1. K₂AgCoF₆ (C2/m, monoclinic): r²SCAN+U magnetic moment 0.00 μB per formula unit
2. scandium monosilicide (I4₁/amd, tetragonal): DFT-r2SCAN magnetic moment 0.00 μB per formula unit
3. Ta₂Ru₃Zn₂ (I4/mmm, tetragonal): DFT-r2SCAN magnetic moment 0.00 μB per formula unit
4. Co₂Au₃In₃ (P3m1, trigonal): DFT (LDA) (remark: another spin order may be lower) magnetic moment 2.54 μB per formula unit
5. LuCo₃B₂ (P6/mmm, hexagonal): DFT-r2SCAN magnetic moment 0.27 μB per formula unit
6. Ca2Co3Fe2O10 (P1): DFT-r2SCAN magnetic moment 0.00 μB per formula unit
7. TaPdNi2Ge2 (P4mm): DFT-r2SCAN (remark: another spin order may be lower) magnetic moment 0.66 μB per formula unit
8. RhSn (P6/mmm): DFT-r2SCAN magnetic moment 0.00 μB per formula unit